DFT results

formula, symmetry, case, functional, remark, result
Hf2ZrTaS8, C2/m, "neutral S vacancy (next to 2 Hf and 1 Zr), 36-atom cell", rVV10, -, electronic DOS in a window of about ±0.4 eV centered on the Fermi energy 0.401 states/eV per atom
BaPtAlIn, Cm, -, GGA-PBEsol, doubtful, electronic DOS in a window of about ±0.4 eV centered on the Fermi energy 0.606 states/eV per atom
BaAg₂Zn₂, I4/mmm, "Hg replacing Zn (HgZn), 1/10 substitution", r2SCAN+D3(BJ), -, electronic DOS in a window of about ±0.4 eV centered on the Fermi energy 0.465 states/eV per atom
LaRh₂Si₂N, I4/mmm, -, AM05, -, electronic DOS in a window of about ±0.4 eV centered on the Fermi energy 0.408 states/eV per atom
SrPt2CuGa, I-4m2, -, r²SCAN, -, electronic DOS in a window of about ±0.4 eV centered on the Fermi energy 0.398 states/eV per atom
Co₃Ni₅, Pmm2, "neutral Co on the Ni site (CoNi) (site 4 of 5), 32-atom supercell", r²SCAN, -, electronic DOS in a window of about ±0.4 eV centered on the Fermi energy 0.998 states/eV per atom; spin polarisation near the Fermi level -73.19 %; net spin magnetization integrated over the cell 38.05 Bohr magnetons; largest atomic spin magnetic moment 2.001 Bohr magnetons
titanium(II) telluride, Pnma, in the unit cell of ZrTe, PBEsol+SOC, -, electronic DOS in a window of about ±0.4 eV centered on the Fermi energy 0.868 states/eV per atom
La3Ir2, R-3, "Sr substituting for La (10-fold site), 11.1% Sr", HISS+SOC, -, electronic DOS in a window of about ±0.4 eV centered on the Fermi energy 0.518 states/eV per atom
PdNb₂S₂Se₄, C2/m, "neutral O interstitial (Oᵢ), 27-atom supercell", HSE, -, electronic DOS in a window of about ±0.4 eV centered on the Fermi energy 0.133 states/eV per atom
MgIn₄GaO₈, R3m, -, r²SCAN, -, electronic DOS in a window of about ±0.4 eV centered on the Fermi energy 0.089 states/eV per atom; max. Γ phonon freq. (computed cell) 569.2 cm-1; MgGa₅O₈–MgIn₅O₈ mixing energy (F-43m endmembers as reference) 14.33 meV/atom
Ti₆Pt₇Al₁₆, Fm-3m, "Hf replacing Ti (HfTi), 1/6 substitution", WC, -, electronic DOS in a window of about ±0.4 eV centered on the Fermi energy 0.322 states/eV per atom
Nb₃Au₂, I4/mmm, "Si replacing Nb (SiNb) (next to 5 Au and 9 Nb), 16.7% Si-doped", HSE12, -, electronic DOS in a window of about ±0.4 eV centered on the Fermi energy 0.481 states/eV per atom
Fe₂InSi, P4/mmm, moments aligned ferromagnetically, GGA-PBEsol, -, electronic DOS in a window of about ±0.4 eV centered on the Fermi energy 0.976 states/eV per atom; spin polarisation near the Fermi level -39.60 %; largest atomic spin magnetic moment 0.744 Bohr magnetons
KPtAu₃C₆N₆, P312, -, GGA-PBEsol, "doubtful: a missing or small moment may come from starting with too little spin, or none", electronic DOS in a window of about ±0.4 eV centered on the Fermi energy 0.334 states/eV per atom
Ti₈Co₇Ir, I4/mmm, -, GGA-PBEsol, -, electronic DOS in a window of about ±0.4 eV centered on the Fermi energy 1.101 states/eV per atom; spin polarisation near the Fermi level 13.51 %; largest atomic spin magnetic moment 1.036 Bohr magnetons; TiIr–TiCo mixing energy (P4/mmm endmembers as reference) -3.061 meV/atom
rocksalt manganese mononitride, -, "Pb replacing Mn (PbMn), 1/16 substitution", HSEsol, not the ground state, electronic DOS in a window of about ±0.4 eV centered on the Fermi energy 0.217 states/eV per atom; spin polarisation near the Fermi level 85.21 %; largest atomic spin magnetic moment 3.892 Bohr magnetons